| Formula | Space group | System | Functional | 50% thermal conductivity accumulation frequency [1/cm] | 90% thermal conductivity accumulation frequency [1/cm] |
|---|---|---|---|---|---|
| monoclinic YS2 | C2/m, no. 12 | at 300 K | r2SCAN | 70 | 155 |
| rhombohedral CoSnO3 | R-3, no. 148 | at 600 K | r2SCAN+U | 65 | 193 |
| monoclinic HfTeO5 | C2/c, no. 15 | at 300 K | r2SCAN | 85 | 184 |
| rhombohedral MgHgSe2 | R3m, no. 160 | at 300 K | r2SCAN+rVV10 | 65 | 95 |
| rhombohedral Ca3CoScO6 | R-3c, no. 167 | at 600 K | r2SCAN+U | 116 | 350 |
| CrVO4-type TlPO4 | - | at 600 K | r2SCAN | 57 | 240 |
| Na3RuO4 | C2/m | at 600 K | r2SCAN | 69 | 278 |
| titanite-type NaTiO(PO4) | - | at 300 K | r2SCAN | 124 | 691 |
| tetragonal InAlSb2 | I-42d, no. 122 | at 300 K | r2SCAN+rVV10 | 27 | 70 |
| rhombohedral Rb3Sc3HfSe8 | R-3m, no. 166 | at 300 K | r2SCAN+rVV10 | 35 | 165 |
| monoclinic SnSiO3 | P2/c, no. 13 | at 600 K | r2SCAN | 45 | 479 |
| orthorhombic Cu2HgSiTe2Se2 | Fmm2, no. 42 | at 300 K | r2SCAN+rVV10 | 29 | 89 |
| hexagonal Ba3(BO3)As | P63/mmc, no. 194 | at 300 K | r2SCAN | 40 | 203 |
| MgPdPt2O6 | Cmmm | at 600 K | r2SCAN | 79 | 217 |
| monoclinic TlBS3 | P21/c, no. 14 | at 300 K | r2SCAN | 187 | 273 |
| LiEuP4O12 | C2/c | at 300 K | r2SCAN | 51 | 167 |
| MnCrSnO6 | P42nm | at 600 K | r2SCAN+U | 91 | 267 |
| CsLuW2O8 | P2/c | at 600 K | r2SCAN | 52 | 456 |
| monoclinic I2O5 | P21/c, no. 14 | at 300 K | r2SCAN+rVV10 | 44 | 294 |
| triclinic Ga2CrS4 | P-1, no. 2 | at 300 K | r2SCAN+rVV10 | 67 | 122 |
| monoclinic Ga2Se2S | Cc, no. 9 | at 600 K | r2SCAN | 39 | 75 |
| tetragonal TaVO5 | P4/n, no. 85 | at 300 K | r2SCAN | 65 | 247 |
| orthorhombic BaMg2O3 | Immm, no. 71 | at 600 K | r2SCAN | 117 | 414 |
| orthorhombic K2TiO3 | Cmcm, no. 63 | at 300 K | r2SCAN | 268 | 509 |
| rhombohedral Co3MnO8 | R-3m, no. 166 | at 600 K | r2SCAN+U+rVV10 | 127 | 294 |
| La6MnSn2S14 | P3 | at 300 K | r2SCAN | 33 | 62 |
| K4PtAs2 | R-3m | at 300 K | r2SCAN+rVV10 | 28 | 69 |
| trigonal Sr3TeSe2 | P-3m1, no. 164 | at 300 K | r2SCAN+rVV10 | 67 | 117 |
| orthorhombic SrLaON | Pmma, no. 51 | at 300 K | r2SCAN | 51 | 141 |
| trigonal Sr3Te2Se | P-3m1, no. 164 | at 600 K | r2SCAN+rVV10 | 56 | 104 |
| tetragonal HfZr3O8 | I-42m, no. 121 | at 300 K | r2SCAN | 172 | 462 |
| monoclinic La2CuS4 | P21/c, no. 14 | at 300 K | r2SCAN | 34 | 169 |